Simulation summary

Within r2SCAN+rVV10 and r2SCAN, B2Se6Sr in Cmc21, No. 36 (remark: signs depend on the cell's orientation) is found to have a piezoelectric strain tensor component d15 of 11.0 pC/N, a piezoelectric strain tensor component d24 of -1.7 pC/N, a piezoelectric strain tensor component d31 of -4.7 pC/N, a piezoelectric strain tensor component d32 of -2.9 pC/N and a piezoelectric strain tensor component d33 of 10.0 pC/N.
Al9B2CrO18 in P1, No. 1 was studied in r2SCAN+U and HSE06 (remark: signs depend on the cell's orientation), where its piezoelectric strain tensor component d31 equals 0.2 pC/N, its piezoelectric strain tensor component d32 equals 0.1 pC/N, its piezoelectric strain tensor component d33 equals -0.3 pC/N, its piezoelectric strain tensor component d34 equals 1.2 pC/N, its piezoelectric strain tensor component d35 equals 0.4 pC/N and its piezoelectric strain tensor component d36 equals 0.0 pC/N.
Within r2SCAN+U and HSE06, Zn2MnTaO6 in P1 (remark: signs depend on the cell's orientation) is found to have a piezoelectric strain tensor component d21 of -2.3 pC/N, a piezoelectric strain tensor component d22 of 0.9 pC/N, a piezoelectric strain tensor component d23 of 1.5 pC/N, a piezoelectric strain tensor component d24 of 0.4 pC/N, a piezoelectric strain tensor component d25 of -2.9 pC/N and a piezoelectric strain tensor component d26 of -1.1 pC/N.
Within r2SCAN+rVV10 and r2SCAN, Ag2Al2TeSe3 in C2 (remark: signs depend on the cell's orientation) is found to have a piezoelectric strain tensor component d14 of 2.1 pC/N, a piezoelectric strain tensor component d16 of 7.5 pC/N, a piezoelectric strain tensor component d21 of 6.7 pC/N, a piezoelectric strain tensor component d22 of 0.6 pC/N, a piezoelectric strain tensor component d23 of -6.3 pC/N and a piezoelectric strain tensor component d25 of -5.0 pC/N.
Within DFT (r2SCAN), gamma-CaP2O6 in Cc (remark: signs depend on the cell's orientation) is found to have a piezoelectric strain tensor component d11 of -3.0 pC/N, a piezoelectric strain tensor component d12 of 0.9 pC/N, a piezoelectric strain tensor component d13 of 1.7 pC/N, a piezoelectric strain tensor component d15 of -0.5 pC/N, a piezoelectric strain tensor component d24 of 2.8 pC/N and a piezoelectric strain tensor component d26 of 4.3 pC/N.
Within DFT (r2SCAN), Zn3BeS4 (zinc beryllium sulfide) in P-43m, No. 215 (remark: signs depend on the cell's orientation) is found to have a piezoelectric strain tensor component d14 of 1.0 pC/N.
Within DFT (r2SCAN), GaPOSe3 in P1 (remark: signs depend on the cell's orientation) is found to have a piezoelectric strain tensor component d21 of -1.8 pC/N, a piezoelectric strain tensor component d22 of -0.4 pC/N, a piezoelectric strain tensor component d23 of 1.9 pC/N, a piezoelectric strain tensor component d24 of -1.6 pC/N, a piezoelectric strain tensor component d25 of -0.5 pC/N and a piezoelectric strain tensor component d26 of 1.5 pC/N.
Within DFT (r2SCAN), N3PSi in Cc, No. 9 (remark: signs depend on the cell's orientation) is found to have a piezoelectric strain tensor component d11 of 0.1 pC/N, a piezoelectric strain tensor component d12 of -0.1 pC/N, a piezoelectric strain tensor component d13 of 0.0 pC/N, a piezoelectric strain tensor component d15 of 0.6 pC/N, a piezoelectric strain tensor component d24 of -4.5 pC/N and a piezoelectric strain tensor component d26 of -0.1 pC/N.
Te2SO7 in Pmn21 was studied in r2SCAN+rVV10 and r2SCAN (remark: signs depend on the cell's orientation), where its piezoelectric strain tensor component d15 equals 7.3 pC/N, its piezoelectric strain tensor component d24 equals 4.3 pC/N, its piezoelectric strain tensor component d31 equals 2.8 pC/N, its piezoelectric strain tensor component d32 equals 3.0 pC/N and its piezoelectric strain tensor component d33 equals 14.8 pC/N.
benitoite-type BaO9Si4 was studied in DFT (r2SCAN) (remark: signs depend on the cell's orientation), where its piezoelectric strain tensor component d22 equals 0.0 pC/N.
ordered Ga0.875Al0.125As in F-43m, No. 216 was studied in DFT (r2SCAN) (remark: signs depend on the cell's orientation), where its piezoelectric strain tensor component d14 equals 3.7 pC/N.
Within DFT (r2SCAN), CaLaAl3O7 (calcium lanthanum aluminum oxide) in P21, No. 4 (remark: signs depend on the cell's orientation) is found to have a piezoelectric strain tensor component d34 of 0.7 pC/N and a piezoelectric strain tensor component d36 of -20.8 pC/N.
Within DFT (r2SCAN), natrolite (Na2Al2Si3O10·2H2O) (remark: signs depend on the cell's orientation) is found to have a piezoelectric strain tensor component d15 of 9.4 pC/N, a piezoelectric strain tensor component d24 of -4.5 pC/N, a piezoelectric strain tensor component d31 of 3.7 pC/N, a piezoelectric strain tensor component d32 of -3.1 pC/N and a piezoelectric strain tensor component d33 of -0.4 pC/N.
Within DFT (r2SCAN), P4RuSi4 in P1, No. 1 (remark: signs depend on the cell's orientation) is found to have a piezoelectric strain tensor component d31 of 0.0 pC/N, a piezoelectric strain tensor component d32 of -0.1 pC/N, a piezoelectric strain tensor component d33 of 0.4 pC/N, a piezoelectric strain tensor component d34 of 1.2 pC/N, a piezoelectric strain tensor component d35 of -0.8 pC/N and a piezoelectric strain tensor component d36 of 0.3 pC/N.
Within r2SCAN+U+rVV10 and HSE06, Fe3(SO4)2(OH)5·2H2O in P1, No. 1 (remark: signs depend on the cell's orientation) is found to have a piezoelectric strain tensor component d21 of 0.8 pC/N, a piezoelectric strain tensor component d22 of 0.6 pC/N, a piezoelectric strain tensor component d23 of 2.7 pC/N, a piezoelectric strain tensor component d24 of -0.9 pC/N, a piezoelectric strain tensor component d25 of 6.0 pC/N and a piezoelectric strain tensor component d26 of 1.7 pC/N.
Ag3S4Sb in Pmn21, No. 31 was studied in DFT (r2SCAN) (remark: signs depend on the cell's orientation), where its piezoelectric strain tensor component d15 equals 17.7 pC/N, its piezoelectric strain tensor component d24 equals 20.3 pC/N, its piezoelectric strain tensor component d31 equals 3.8 pC/N, its piezoelectric strain tensor component d32 equals 10.5 pC/N and its piezoelectric strain tensor component d33 equals -13.5 pC/N.